Computed values

| Crystal | Symmetry | Functional | Result |
|---|---|---|---|
| ZnSc2S4 | Fd-3m, #227 | LDA | volume of the unit cell (Z = 8) 1089 Å³ |
| Sr2YN2 | P-3m1, #164 | PBEsol | volume of the unit cell 108.7 Å³; number of formula units Z 1 |
| Zr3NiO | Cmcm, #63 | MACE-MPA-0 (machine-learned potential) | volume of the unit cell (20 atoms) 330.6 Å³ |
| NaGa4 | I4/mmm, #139 | r²SCAN+rVV10 | volume of the unit cell 193.0 Å³; number of atoms in the cell 10 |
| RhCu3Al6 | Pnnm, #58 | r2SCAN | volume of the unit cell (20 atoms) 293.4 Å³ |
| Sb4Si3O12 | I-43d, #220 | MACE-MPA-0 (machine-learned potential) | volume of the unit cell (76 atoms) 1168 Å³ |
| NiAuBi3 | P21/m, #11 | HSE06 | volume of the unit cell 247.4 Å³; number of formula units Z 2 |
| SrTmF5 | C2/c, #15 | r2SCAN | volume of the unit cell (28 atoms) 368.2 Å³; volume per atom 13.15 Å³ |
| LaRhIn2 | Cmcm, #63 | PET-OMat-S (machine-learned potential) | volume of the unit cell 379.1 Å³; number of formula units Z 4; volume per atom 23.69 Å³ |
| Hf2SnGeO8 | Cmmm | MACE-MPA-0 (machine-learned potential) | volume of the unit cell (24 atoms) 286.1 Å³ |
| ZnPt2Si2 | C2/m, #12 | AM05 | volume of the unit cell 158.1 Å³; number of formula units Z 2; volume per atom 15.81 Å³ |
| LaPtNi4 | Cmmm, #65 | r²SCAN+rVV10 | volume of the unit cell 176.4 Å³; number of formula units Z 2 |
| Ti4MnCo3 | P4/mmm, #123 | r2SCAN | volume of the unit cell 105.6 Å³; number of formula units Z 1 |
| Al2TiS4 | P-4m2, #115 | HSE06+D3 | volume of the unit cell (Z = 4) 492.5 Å³ |
| LaBiSc2O6 | Pmn21 | MACE-MPA-0 (machine-learned potential) | volume of the unit cell (Z = 2) 271.7 Å³ |
| MgZnPI | P3m1 | PBE+D3 | volume of the unit cell (Z = 1) 112.0 Å³ |
| AgPbAuO2 | C2/c, #15 | r²SCAN+rVV10 | volume of the unit cell (20 atoms) 346.4 Å³ |
| TaNb5C6 | C2/m, #12 | r2SCAN | volume of the unit cell 269.5 Å³; number of formula units Z 2 |
| ZrSnO4 | I41/amd, #141 | PBEsol | volume of the unit cell 314.9 Å³; number of atoms in the cell 24 |
| NaReO4 | P21/c | r²SCAN+rVV10 | volume of the unit cell (Z = 4) 359.8 Å³ |
| Li6Ba6In6NHOF36 | P1 | r2SCAN | volume of the unit cell (Z = 1) 824.2 Å³ |
| MnFe3 | P2/m | PET-OMat-S (machine-learned potential) | volume of the unit cell (4 atoms) 44.76 Å³; volume per atom 11.19 Å³ |
| ZnCdGePbAs4 | C2, #5 | r2SCAN | volume of the unit cell (16 atoms) 415.9 Å³; volume per atom 25.99 Å³ |
| K2TlBi3 | P-3m1, #164 | r²SCAN+rVV10 | volume of the unit cell (12 atoms) 463.3 Å³ |
| Ba3Mn2Sc2Si2O5 | I4/mmm, #139 | r2SCAN | volume of the unit cell 501.5 Å³; number of formula units Z 2 |
| GeBiSb3Se7 | P3m1, #156 | LDA | volume of the unit cell (12 atoms) 298.4 Å³ |
| Nowotny–Juza LiMgAs | - | r2SCAN | volume of the unit cell (Z = 4) 235.1 Å³; volume per atom 19.59 Å³ |
| HfMo2N3 | P63/mmc, #194 | PBE | volume of the unit cell 129.0 Å³; number of formula units Z 2 |
| Ti2NbMoCo4Al4 | Cm, #8 | vdW-DF2 | volume of the unit cell (24 atoms) 346.5 Å³; volume per atom 14.44 Å³ |
| scandium(III) selenide | Pnma, #62 | vdW-DF3-opt2 | volume of the unit cell 421.1 Å³; number of atoms in the cell 20 |
| C10H10F2O4S2 | P-1, #2 | r²SCAN+rVV10 | volume of the unit cell (56 atoms) 548.2 Å³; volume per atom 9.790 Å³ |
| C14 Be2V | P63/mmc | PBEsol | volume of the unit cell 113.8 Å³; number of formula units Z 4 |